{"formula": "BaCuCl3", "sg": "Cmcm", "case": "temperature: 900, bands: hse06, carriers: electrons, doping: 19", "xc": "AMSET without the carriers' screening of phonons (r²SCAN's bands fitted to HSE06's, with spin-orbit coupling)", "n-type carrier mobility at 900 K computed with AMSET [cm²/Vs]": 3, "μ_e (AMSET, 900 K, second-best axis) [cm²/Vs]": 2, "POP share of the total electron scattering rate at 900 K (pure crystal) [%]": 98, "inverse electron lifetime due to polar phonons in the impurity-free crystal at 900 K [per ps]": 797.2, "electron mobility at n = 10¹⁹ cm⁻³ and 900 K (AMSET) [cm²/Vs]": 3, "electrical conductivity at an electron concentration of 10¹⁹ cm⁻³ and 900 K (AMSET) [S/cm]": 4}
{"formula": "RbBaYWO6", "sg": "P4/nmm", "xc": "AMSET without the carriers' screening of phonons (r²SCAN's bands fitted to HSE06's, with spin-orbit coupling)", "n-type carrier mobility at 900 K computed with AMSET [cm²/Vs]": 3, "peak n-type thermoelectric power factor S²σ at 900 K from AMSET [μW/(cm K²)]": 7.6, "AMSET-predicted Seebeck coefficient α at 900 K for 10¹⁹ cm⁻³ electron doping [μV K⁻¹]": -490, "peak n-type ZT at 900 K with an assumed lattice thermal conductivity": 0.47, "μ_e (AMSET, 900 K, second-best axis) [cm²/Vs]": 4, "inverse electron lifetime due to polar phonons in the impurity-free crystal at 900 K [per ps]": 708.6}
{"formula": "Ba2AgScO4", "sg": "P4/mmm", "xc": "AMSET without the carriers' screening of phonons (r²SCAN's bands fitted to HSE06's, with spin-orbit coupling)", "n-type carrier mobility at 900 K computed with AMSET [cm²/Vs]": 1, "peak n-type thermoelectric power factor S²σ at 900 K from AMSET [μW/(cm K²)]": 3.5, "AMSET-predicted Seebeck coefficient α at 900 K for 10¹⁹ cm⁻³ electron doping [μV K⁻¹]": -520, "peak n-type ZT at 900 K with an assumed lattice thermal conductivity": 0.27, "μ_e (AMSET, 900 K, second-best axis) [cm²/Vs]": 2, "inverse electron lifetime due to polar phonons in the impurity-free crystal at 900 K [per ps]": 992.0}